Simulation summary

Task: estimate the r2SCAN shifted to the HSE06 gap result for Na2MgS2 (space group Ibam).
Answer: onset of direct absorption at 1 per μm 3.89 eV, calculated onset above band gap 0.08 eV, onset of direct absorption at 10 per μm 4.75 eV, direct absorption at 589 nm 0.00 per μm and efficiency of an ideal solar cell 0.5 μm thick by direct absorption 0.1 %

Task: estimate the DFT (r2SCAN) result for CaAg/AlGaN2(000-1).
Answer: interface energy 1.25 J/m²

Q: What does r2SCAN+rVV10 give for Fm-3m RbF(100) on F-43m ZnSe(100)?
A: The work of separation is 0.566 J/m², the shortest distance across is 2.03 Å and the interface dipole is -2.64 eV.

Q: What does r2SCAN + SOC give for negative charge carriers (e⁻) in AgRbF3 (space group I4/mcm, No. 140) (remark: The undoped crystal's own electrons and holes change the coefficient by 10 μV/K or more up to 10²¹ per cm³ at 300 K, up to 10²¹ at 600 K and up to 10²¹ at 900 K, and the second set's often at heavier doping and lower temperature too. Those values hang on the overlap, and on giving electrons and holes the same relaxation time. r2SCAN can close a real gap. HSE06 gives these bands no gap)?
A: The highest power factor over relaxation time (300 K) is 1.2 ×10¹⁰ W/(m K² s), the highest power factor over relaxation time (600 K) is 1.1 ×10¹⁰ W/(m K² s) and the highest power factor over relaxation time (900 K) is 0.15 ×10¹⁰ W/(m K² s).

Q: What does HSE06 + SOC give for electrons in BaSr3Zr4O12 (space group Pm)?
A: The Seebeck coefficient at 600 K (doping 1e+18 per cm³) is -625 μV/K, the Seebeck coefficient at 600 K (doping 1e+19 per cm³) is -428 μV/K, the Seebeck coefficient at 600 K (doping 1e+20 per cm³) is -247 μV/K and the Seebeck coefficient at 600 K (doping 1e+21 per cm³) is -106 μV/K.

Q: What does DFT (r2SCAN) give for MoSi2-type PdTi2 (space group I4/mmm, No. 139) (+1.5% equibiaxial strain in (110), other strain components zero)?
A: The lowest optical phonon at the zone centre (negative if imaginary) is 138.4 cm⁻¹.

Task: estimate the r2SCAN+rVV10 result for Cr4ZnCuTe8 (space group F-43m, No. 216).
Answer: magnetisation 0.38 T and spin polarisation at Fermi level 42 %

Q: What does DFT (r2SCAN) give for ordered Cs0.5K0.25Rb0.25AuSe (space group Imm2, No. 44)?
A: The volume is 34.5 Å³ per atom.

Q: What does hybrid DFT (HSE06) give for MgSc2Pd3 (space group P4/mmm) (at 2.5 GPa)?
A: The lowest optical phonon at the zone centre (negative if imaginary) is 85.37 cm⁻¹.

Task: estimate the DFT (r2SCAN) result for the Se 3d core level of orthorhombic SiSe2 (space group Ibam) (reference: 2H-NbSe2, in space group 194).
Answer: binding energy from the valence band top 53.85 eV, binding energy shift 0.75 eV, initial state part of the shift -0.33 eV and screening part of the shift 1.09 eV

Q: What does hybrid DFT (HSE06) give for Ga2In5Sb5As2 (space group R3m, No. 160) (under 3 GPa)?
A: The calculated band gap is 0.00 eV.

Task: estimate the HSE06@PBE result for W4S3Se5 (space group Pm) (+1.6% biaxial strain in the (001) plane, other dimensions held).
Answer: calculated smallest direct gap 1.694 eV